DFT results

At the r2SCAN level, orthorhombic La3 Pt3 Si7 (space group Amm2, no. 38) shows a density of states at the Fermi level with spin-orbit coupling of 0.34 per eV per atom and a cohesive energy Ec including the spin-orbit interaction of 5.59 eV/atom.